PBEsol+DMFT run on NbAu2 (space group P6/mmm) finished: electronic specific heat coefficient = 2.385 mJ/(mol K²)
PBEsol+DMFT run on SnPd2BaSb(010) surface (space group P21/m), 4.7 Å slab finished: electronic specific heat coefficient = 9.315 mJ/(mol K²)
PBEsol+DMFT run on RuKO3 (space group Pm-3m) finished: electronic specific heat coefficient = 13.905 mJ/(mol K²)
PBEsol+DMFT run on Sn3TiS2Se4Te2 (space group P3m1), lattice parameters set to TiMo3S2Se4Te2 values finished: electronic specific heat coefficient = 18.49 mJ/(mol K²)
PBEsol+DMFT run on Ir2NbTiY (space group I-4m2) finished: electronic specific heat coefficient = 8.280 mJ/(mol K²)
r²SCAN run on GaZn2PtSc4 (space group R-3m) finished: energy above the hull (EAH) = 0.0 meV/atom, crystal binding energy relative to isolated atoms = 4.18 eV per atom, total DOS at the Fermi energy = 0.48 per eV per atom, bare Sommerfeld coefficient = 9.12 mJ/(mol K²), D_calc = 6.57 g/cm3, spin-orbit-corrected formation energy per atom = -0.730 eV per atom
r2SCAN, quasi-harmonic to first order, at constant pressure, with the electrons' part, if any run on V2TiC2 (space group R-3m) finished: C_P (r²SCAN, T = 300 K) = 90.0 J/(mol K)
r²SCAN run on Co3Hf2 (space group Cmce) finished: energy above the hull (EAH) = 123 meV/atom, crystal binding energy relative to isolated atoms = 5.60 eV per atom, total DOS at the Fermi energy = 0.74 per eV per atom, bare Sommerfeld coefficient = 8.75 mJ/(mol K²), D_calc = 11.92 g/cm3, spin-orbit-corrected formation energy per atom = -0.227 eV per atom
r²SCAN run on AlSiO3 (space group P-31m) finished: vibrational contribution to the entropy at 50 K = 1.0 J/(mol K), vibrational contribution to the entropy at 100 K = 6.0 J/(mol K), vibrational contribution to the entropy at 200 K = 27.5 J/(mol K), vibrational contribution to the entropy at 298 K = 53.0 J/(mol K), vibrational contribution to the entropy at 600 K = 119.0 J/(mol K), vibrational contribution to the entropy at 1000 K = 177.0 J/(mol K)
PBEsol+DMFT run on FeNb5 (space group P4/mmm) finished: electronic specific heat coefficient = 20.466 mJ/(mol K²)
r2SCAN, quasi-harmonic to first order, at constant pressure, with the electrons' part, if any run on G-phase Ni16Mg6Ge7 finished: C_P (r²SCAN, T = 300 K) = 696 J/(mol K)
r²SCAN run on CrVSi4 (space group P2) finished: energy above the hull (EAH) = 23 meV/atom, crystal binding energy relative to isolated atoms = 4.81 eV per atom, total DOS at the Fermi energy = 0.28 per eV per atom, bare Sommerfeld coefficient = 3.90 mJ/(mol K²), D_calc = 4.93 g/cm3
r²SCAN run on GaInBa3 (space group C2/m) finished: energy above the hull (EAH) = 72 meV/atom, crystal binding energy relative to isolated atoms = 2.66 eV per atom, total DOS at the Fermi energy = 0.55 per eV per atom, bare Sommerfeld coefficient = 6.45 mJ/(mol K²), D_calc = 4.60 g/cm3
r2SCAN+rVV10 run on ordered InSb0.25As0.75 (space group P-43m) finished: energy above the hull (EAH) = 18 meV/atom, crystal binding energy relative to isolated atoms = 3.12 eV per atom, total DOS at the Fermi energy = 0.002 per eV per atom, bare Sommerfeld coefficient = 0.008 mJ/(mol K²), D_calc = 5.63 g/cm3, spin-orbit-corrected formation energy per atom = -0.304 eV per atom
r2SCAN+rVV10 run on Bi3Sb2 (space group Cm) finished: crystal binding energy relative to isolated atoms = 2.65 eV per atom, total DOS at the Fermi energy = 0.03 per eV per atom, bare Sommerfeld coefficient = 0.35 mJ/(mol K²), D_calc = 8.58 g/cm3, spin-orbit-corrected formation energy per atom = 0.019 eV per atom
r2SCAN+U run on PtNiSbO6 (space group P42nm) finished: energy above the hull (EAH) = 30 meV/atom, total DOS at the Fermi energy = 0.21 per eV per atom, bare Sommerfeld coefficient = 4.50 mJ/(mol K²), D_calc = 7.98 g/cm3, spin-orbit-corrected formation energy per atom = -1.169 eV per atom
r²SCAN run on Ca2MgZn4Al3 (space group P-4m2) finished: energy above the hull (EAH) = 53 meV/atom, crystal binding energy relative to isolated atoms = 2.50 eV per atom, total DOS at the Fermi energy = 0.40 per eV per atom, bare Sommerfeld coefficient = 9.5 mJ/(mol K²), D_calc = 3.70 g/cm3
PBEsol+DMFT run on Rh3In2S2 (space group R-3m) finished: electronic specific heat coefficient = 8.120 mJ/(mol K²)
PBEsol+DMFT run on V2WC3 (space group Amm2) finished: electronic specific heat coefficient = 16.242 mJ/(mol K²)
r²SCAN run on Al2ScLa (space group P4/mmm) finished: energy above the hull (EAH) = 51 meV/atom, crystal binding energy relative to isolated atoms = 4.21 eV per atom, total DOS at the Fermi energy = 0.49 per eV per atom, bare Sommerfeld coefficient = 4.60 mJ/(mol K²), D_calc = 4.24 g/cm3
r²SCAN run on VAsP (space group C2/m) finished: lowest optical phonon frequency at Γ (imaginary shown as negative) = 151.0 cm-1, coefficient of linear expansion at 300 K averaged over the three principal axes = 8.194 10⁻⁶/K, Gruneisen gamma at 300 K = 1.412, Cp (300 K) = 66.42 J/(mol K), absolute entropy at 298.15 K = 68.85 J/(mol K)
r²SCAN run on CoHf3Ge3 (space group C2/m) finished: energy above the hull (EAH) = 4 meV/atom, crystal binding energy relative to isolated atoms = 5.73 eV per atom, total DOS at the Fermi energy = 0.39 per eV per atom, bare Sommerfeld coefficient = 6.51 mJ/(mol K²), D_calc = 11.43 g/cm3, spin-orbit-corrected formation energy per atom = -0.663 eV per atom
r²SCAN run on ordered CuIn0.5Ga0.5O2 (space group C2/m) finished: lowest optical phonon frequency at Γ (imaginary shown as negative) = 96.95 cm-1, coefficient of linear expansion at 300 K averaged over the three principal axes = 5.171 10⁻⁶/K, Gruneisen gamma at 300 K = 0.858, Cp (300 K) = 79.16 J/(mol K), absolute entropy at 298.15 K = 89.76 J/(mol K)
r²SCAN run on IrAl2O6 (space group P42/mnm) finished: heat capacity at 50 K and constant volume = 9.0 J/(mol K), heat capacity at 100 K and constant volume = 36.9 J/(mol K), heat capacity at 200 K and constant volume = 105.3 J/(mol K), heat capacity at 298 K and constant volume = 150.3 J/(mol K), heat capacity at 600 K and constant volume = 200.7 J/(mol K), heat capacity at 1000 K and constant volume = 215.1 J/(mol K)
r²SCAN run on PdNiLa2 (space group P21/m) finished: energy above the hull (EAH) = 16 meV/atom, crystal binding energy relative to isolated atoms = 4.69 eV per atom, total DOS at the Fermi energy = 0.75 per eV per atom, bare Sommerfeld coefficient = 7.08 mJ/(mol K²), D_calc = 7.60 g/cm3
r²SCAN run on InPt2Sc6 (space group Immm) finished: energy above the hull (EAH) = 58 meV/atom, crystal binding energy relative to isolated atoms = 5.02 eV per atom, total DOS at the Fermi energy = 0.81 per eV per atom, bare Sommerfeld coefficient = 17.19 mJ/(mol K²), D_calc = 6.55 g/cm3, spin-orbit-corrected formation energy per atom = -0.805 eV per atom
r2SCAN+U run on Co3NiF8 (space group P1) finished: vibrational contribution to the entropy at 50 K = 25 J/(mol K), vibrational contribution to the entropy at 100 K = 86 J/(mol K), vibrational contribution to the entropy at 200 K = 210 J/(mol K), vibrational contribution to the entropy at 298 K = 306 J/(mol K), vibrational contribution to the entropy at 600 K = 498 J/(mol K), vibrational contribution to the entropy at 1000 K = 647 J/(mol K)
PBEsol+DMFT run on PdPt2Sb2 (space group R-3m), -2% uniaxial strain along [11-20] finished: electronic specific heat coefficient = 4.245 mJ/(mol K²)
r2SCAN+rVV10 run on ScCu2Te3 (space group C2/m) finished: energy above the hull (EAH) = 9 meV/atom, crystal binding energy relative to isolated atoms = 3.97 eV per atom, total DOS at the Fermi energy = 0.38 per eV per atom, bare Sommerfeld coefficient = 5.34 mJ/(mol K²), D_calc = 6.24 g/cm3, spin-orbit-corrected formation energy per atom = -0.632 eV per atom
r²SCAN run on Al3Zn2Ag3 (space group P-1) finished: energy above the hull (EAH) = 51 meV/atom, crystal binding energy relative to isolated atoms = 2.78 eV per atom, total DOS at the Fermi energy = 0.25 per eV per atom, bare Sommerfeld coefficient = 4.80 mJ/(mol K²), D_calc = 6.98 g/cm3
r2SCAN, harmonic run on CsCl-type GaIr finished: edge wavenumber ratio ν_high/ν_low for the first gap in the r2SCAN lattice vibration spectrum (1 in the absence of a gap) = 1, r2SCAN-calculated energy of zero-point motion = 27.8 meV/atom, DFT (r2SCAN) vibrational entropy at T = 298 K = 71.2 J/(mol K)
r²SCAN run on Co4MnVSi2 (space group R-3m) finished: energy above the hull (EAH) = 8 meV/atom, crystal binding energy relative to isolated atoms = 5.01 eV per atom, total DOS at the Fermi energy = 0.43 per eV per atom, bare Sommerfeld coefficient = 8.08 mJ/(mol K²), D_calc = 7.46 g/cm3